Calculated properties

Task: estimate the DFT-r2SCAN result for LaCoGa₅ in P4/mmm.
Answer: unit-cell volume (Z = 1) 129.4 Å³

Task: estimate the DFT-r2SCAN result for RbBaGaBi₂ in Cmc2₁.
Answer: unit-cell volume (20 atoms) 821.2 Å³ and volume per atom 41.06 Å³

Q: What does r²SCAN+rVV10 give for K₄(SO₄)Te in P3m1?
A: The unit-cell volume (10 atoms) is 216.3 Å³.

Q: What does r²SCAN+U give for Na-ordered P2-NaCo2O4 in Pmmn?
A: The unit-cell volume is 301.3 Å³ and the number of atoms in the cell is 28.

Task: estimate the rVV10 result for CTe₂ in Cmce.
Answer: unit-cell volume 397.7 Å³ and number of atoms in the cell 12

Task: estimate the PET-MAD-S 1.6 (machine-learned potential) result for SrScPt2Zn in I-4m2.
Answer: unit-cell volume 211.7 Å³, number of atoms in the cell 10 and volume per atom 21.17 Å³

Q: What does r²SCAN+rVV10 give for ordered Cd₀.₄Zn₀.₆Se in I-4m2?
A: The unit-cell volume is 493.5 Å³ and the number of atoms in the cell is 20.

Task: estimate the PET-OMat-S (machine-learned potential) result for PbVO₂Se in P4/mmm.
Answer: unit-cell volume (5 atoms) 82.93 Å³

Q: What does DFT-r2SCAN give for CoBe in Pm-3m?
A: The unit-cell volume (Z = 1) is 17.04 Å³.

Task: estimate the r²SCAN+rVV10 result for SrAg₂SnSe₂S₂ in C2.
Answer: unit-cell volume (16 atoms) 399.4 Å³

Q: What does DFT-PBEsol give for HfO2 in P42/nmc?
A: The unit-cell volume is 65.54 Å³ and the number of formula units Z is 2.

Q: What does mBEEF give for NaGaSnS4 in I-4?
A: The unit-cell volume (14 atoms) is 372.3 Å³.

Task: estimate the DFT-r2SCAN result for Na3NiO3 in P-3m1.
Answer: unit-cell volume 184.9 Å³ and number of atoms in the cell 14

Task: estimate the DFT-HSE06 result for MgCu₂HfTe₄ in I-42m.
Answer: unit-cell volume (Z = 2) 482.5 Å³ and volume per atom 30.16 Å³

Q: What does MACE-MPA-0 (machine-learned potential) give for TiPtNi₂Si₄ in Pm (remark: doubtful: it relaxed to a cell whose proportions differ from the given one's by over 8%)?
A: The unit-cell volume (Z = 1) is 110.2 Å³.

Task: estimate the DFT-r2SCAN result for Cs₃(TeO₃)I in R3m.
Answer: unit-cell volume (hexagonal axes, Z = 3) 827.8 Å³

Task: estimate the r²SCAN+rVV10 result for MgCdHfO₄ in P4₁22.
Answer: unit-cell volume (Z = 4) 355.3 Å³

Task: estimate the DFT-r2SCAN result for LiLaIn6 in P4/mmm.
Answer: unit-cell volume 199.8 Å³ and number of formula units Z 1

Task: estimate the DFT-PBE result for V₂O₅ in I4/mmm.
Answer: unit-cell volume 218.1 Å³, number of formula units Z 2 and volume per atom 15.58 Å³

Q: What does DFT-r2SCAN give for KMnSe₂ in I-4m2?
A: The unit-cell volume is 213.8 Å³ and the number of formula units Z is 2.

Task: estimate the DFT-r2SCAN result for La₆Rh₂In in C2/m.
Answer: unit-cell volume (Z = 2) 534.2 Å³

Q: What does r²SCAN+D3(BJ) give for Al5As3Se3 in Pmm2?
A: The unit-cell volume (Z = 1) is 261.0 Å³.

Q: What does optPBE-vdW give for Ba₂Zn₇Ge in P-4m2?
A: The unit-cell volume is 229.6 Å³ and the number of atoms in the cell is 10.

Q: What does rVV10 give for shandite Co₃Sn₂S₂?
A: The unit-cell volume (hexagonal axes, Z = 3) is 341.0 Å³.